orthorhombic AlInN2 (110) [wurtzite (10-10)] on orthorhombic Ca2GeO4 (100) / r2SCAN+rVV10 with HSE06 band edges / valence offset (film less substrate): 1.99 eV / conduction offset (film less substrate): -0.94 eV
hexagonal CdS (10-10) on tetragonal CuInSe2 (101) / HSE (remark: this method missed its lab check) / valence offset (film less substrate): -1.51 eV / conduction offset (film less substrate): -0.06 eV [measured: the interface of CdS with CuInSe2 (chalcopyrite): valence band offset 0.8 eV (in size, single crystal, (011) face, 298 K, CdS deposited at room temperature, non-reactive interface, photoelectron spectroscopy), conduction band offset 0.7 eV (in size, single crystal, (011) face, 298 K, CdS deposited at room temperature, non-reactive interface, photoelectron spectroscopy)]
monoclinic As2Te3 (100) on monoclinic B4C (010) / r2SCAN+rVV10 with HSE06 band edges / valence offset (film less substrate): 1.44 eV / conduction offset (film less substrate): -1.68 eV
hexagonal PbI2 (0001) [4H polytype] on cubic Si (111) / r2SCAN+rVV10 with HSE06 band edges / valence offset (film less substrate): -1.67 eV / conduction offset (film less substrate): -0.583 eV
tetragonal HgCdTe2 (001) [zincblende (100)] on monoclinic Y2SiO5 (10-1) / r2SCAN+rVV10 with HSE06 band edges / valence offset (film less substrate): 2.54 eV / conduction offset (film less substrate): -3.59 eV
monoclinic YNbO4 (010) on TiO2 (100) (P42/mnm) / r2SCAN+rVV10 with HSE06 band edges / valence offset (film less substrate): -0.582 eV / conduction offset (film less substrate): 1.23 eV
orthorhombic Si2CN4 (100) on cubic SrTe (100) / r2SCAN+rVV10 with HSE06 band edges / valence offset (film less substrate): -2.73 eV / conduction offset (film less substrate): 0.842 eV
tetragonal PbClF (001) on cubic Ge (100) / r2SCAN+rVV10 with HSE06 band edges / valence offset (film less substrate): -2.83 eV / conduction offset (film less substrate): 0.787 eV